First-principles data

r²SCAN gives SrAu2Ga2 [P4/nmm] a Sr-projected mean phonon frequency of 103 1/cm, an Au-projected mean phonon frequency of 72 1/cm and a Ga-projected mean phonon frequency of 141 1/cm. r²SCAN predicts that BaCaGaF7 [P2/c] has a Ba-projected mean phonon frequency of 95 1/cm, a Ca-projected mean phonon frequency of 230 1/cm, a Ga-projected mean phonon frequency of 263 1/cm and a F-projected mean phonon frequency of 286 1/cm. r²SCAN gives Ca(OH)2 [P21/c] a Ca-projected mean phonon frequency of 217 1/cm, an O-projected mean phonon frequency of 355 1/cm and a H-projected mean phonon frequency of 1647 1/cm. r²SCAN predicts that K3Gd(BH4)6 [P21/c] has a K-projected mean phonon frequency of 88 1/cm, a Gd-projected mean phonon frequency of 99 1/cm, a B-projected mean phonon frequency of 563 1/cm and a H-projected mean phonon frequency of 1301 1/cm. r²SCAN predicts that AuSc3O6 [P-1] has an Au-projected mean phonon frequency of 163 1/cm, a Sc-projected mean phonon frequency of 267 1/cm and an O-projected mean phonon frequency of 444 1/cm. r²SCAN gives Ba(O2)3 [C2/c] a mean vibrational frequency of 310 1/cm, an equivalent Debye temperature for the first phonon frequency moment of 594 K, a maximum phonon gap of 841 1/cm, a zero-point energy (ZPE) of 57.6 meV per atom and a cv at 298 K of 0.616 J/(g K). r²SCAN predicts that Er3NiAl3Ge2 [P-62m] has an Er-projected mean phonon frequency of 110 1/cm, a Ni-projected mean phonon frequency of 157 1/cm, an Al-projected mean phonon frequency of 249 1/cm and a Ge-projected mean phonon frequency of 167 1/cm. r2SCAN+rVV10 predicts that SrMnGe [P4/nmm] has a Sr-projected mean phonon frequency of 114 1/cm, a Mn-projected mean phonon frequency of 161 1/cm and a Ge-projected mean phonon frequency of 145 1/cm. r²SCAN predicts that Sm3WO6(BO3) [P63] has a Sm-projected mean phonon frequency of 139 1/cm, a W-projected mean phonon frequency of 201 1/cm, a B-projected mean phonon frequency of 915 1/cm and an O-projected mean phonon frequency of 460 1/cm. r²SCAN predicts that dolomite CaMg(CO3)2 [R-3] has a Ca-projected mean phonon frequency of 207 1/cm, a Mg-projected mean phonon frequency of 317 1/cm, a C-projected mean phonon frequency of 1025 1/cm and an O-projected mean phonon frequency of 524 1/cm. r²SCAN predicts that NaGaO2 [R-3m] has a Na-projected mean phonon frequency of 238 1/cm, a Ga-projected mean phonon frequency of 233 1/cm and an O-projected mean phonon frequency of 446 1/cm. r²SCAN gives CdSeO3 [Pnma] a Cd-projected mean phonon frequency of 118 1/cm, a Se-projected mean phonon frequency of 256 1/cm and an O-projected mean phonon frequency of 416 1/cm. r²SCAN gives Mg2Si2AsP3 [C2] a Mg-projected mean phonon frequency of 244 1/cm, a Si-projected mean phonon frequency of 349 1/cm, an As-projected mean phonon frequency of 171 1/cm and a P-projected mean phonon frequency of 291 1/cm. r2SCAN+rVV10 predicts that CaY2S4 [Fd-3m] has a Ca-projected mean phonon frequency of 184 1/cm, an Y-projected mean phonon frequency of 145 1/cm and a S-projected mean phonon frequency of 225 1/cm. r2SCAN+rVV10 gives NaOH·H2O [Pbca] a Na-projected mean phonon frequency of 191 1/cm, an O-projected mean phonon frequency of 353 1/cm and a H-projected mean phonon frequency of 1655 1/cm. r2SCAN+rVV10 predicts that Sr5As2P6 [C2/m] has a Sr-projected mean phonon frequency of 115 1/cm, an As-projected mean phonon frequency of 145 1/cm and a P-projected mean phonon frequency of 269 1/cm. r2SCAN+rVV10 gives Bi3AsTe6 [R3m] a Bi-projected mean phonon frequency of 71 1/cm, an As-projected mean phonon frequency of 90 1/cm and a Te-projected mean phonon frequency of 91 1/cm. r²SCAN predicts that Sr3FeN3 [Cmcm] has a mean vibrational frequency of 261 1/cm, an equivalent Debye temperature for the first phonon frequency moment of 501 K, a maximum phonon gap of 168 1/cm, a zero-point energy (ZPE) of 48.6 meV per atom and a cv at 298 K of 0.413 J/(g K). r²SCAN predicts that RbCuF3 [I4/mcm] has a Rb-projected mean phonon frequency of 97 1/cm, a Cu-projected mean phonon frequency of 211 1/cm and a F-projected mean phonon frequency of 259 1/cm. r2SCAN+rVV10 gives K2PrCl5 [Pnma] a K-projected mean phonon frequency of 113 1/cm, a Pr-projected mean phonon frequency of 117 1/cm and a Cl-projected mean phonon frequency of 154 1/cm. r²SCAN predicts that Nd2AlO3N [I4mm] has a Nd-projected mean phonon frequency of 143 1/cm, an Al-projected mean phonon frequency of 423 1/cm, an O-projected mean phonon frequency of 426 1/cm and a N-projected mean phonon frequency of 441 1/cm. r²SCAN gives SrAl2Ge2 [P-3m1] a mean vibrational frequency of 188 1/cm, an equivalent Debye temperature for the first phonon frequency moment of 361 K, a maximum phonon gap of 44 1/cm, a zero-point energy (ZPE) of 35.0 meV per atom and a cv at 298 K of 0.402 J/(g K). r²SCAN gives La2InO2 [I4/mmm] a mean vibrational frequency of 205 1/cm, an equivalent Debye temperature for the first phonon frequency moment of 393 K, a maximum phonon gap of 60 1/cm, a zero-point energy (ZPE) of 38.1 meV per atom and a cv at 298 K of 0.263 J/(g K). r2SCAN+rVV10 predicts that Na2ZnSn2S6 [Fdd2] has a Na-projected mean phonon frequency of 133 1/cm, a Zn-projected mean phonon frequency of 146 1/cm, a Sn-projected mean phonon frequency of 146 1/cm and a S-projected mean phonon frequency of 234 1/cm. r²SCAN predicts that PbFCl-type PrOCl [P4/nmm] has a Pr-projected mean phonon frequency of 140 1/cm, an O-projected mean phonon frequency of 411 1/cm and a Cl-projected mean phonon frequency of 158 1/cm. r²SCAN predicts that SrGeOS2 [P212121] has a Sr-projected mean phonon frequency of 105 1/cm, a Ge-projected mean phonon frequency of 257 1/cm, an O-projected mean phonon frequency of 477 1/cm and a S-projected mean phonon frequency of 223 1/cm. r²SCAN gives AgBi2RuO8 [Cmmm] a mean vibrational frequency of 299 1/cm, an equivalent Debye temperature for the first phonon frequency moment of 574 K, a maximum phonon gap of 47 1/cm, a zero-point energy (ZPE) of 55.7 meV per atom and a cv at 298 K of 0.325 J/(g K). r²SCAN predicts that BiZn2VO6 [P-1] has a Bi-projected mean phonon frequency of 106 1/cm, a Zn-projected mean phonon frequency of 172 1/cm, a V-projected mean phonon frequency of 416 1/cm and an O-projected mean phonon frequency of 418 1/cm. r²SCAN predicts that Ca2MgRuO6 [P21/c] has a Ca-projected mean phonon frequency of 197 1/cm, a Mg-projected mean phonon frequency of 330 1/cm, a Ru-projected mean phonon frequency of 273 1/cm and an O-projected mean phonon frequency of 411 1/cm. r2SCAN+rVV10 gives Pt2IrO6 [C2/m] a Pt-projected mean phonon frequency of 205 1/cm, an Ir-projected mean phonon frequency of 195 1/cm and an O-projected mean phonon frequency of 523 1/cm. r2SCAN+rVV10 predicts that MgCdGe2As4 [I-4] has a Mg-projected mean phonon frequency of 247 1/cm, a Cd-projected mean phonon frequency of 101 1/cm, a Ge-projected mean phonon frequency of 188 1/cm and an As-projected mean phonon frequency of 171 1/cm. r²SCAN predicts that Lu(SeO3)Cl [Pnma] has a Lu-projected mean phonon frequency of 128 1/cm, a Se-projected mean phonon frequency of 260 1/cm, a Cl-projected mean phonon frequency of 149 1/cm and an O-projected mean phonon frequency of 437 1/cm.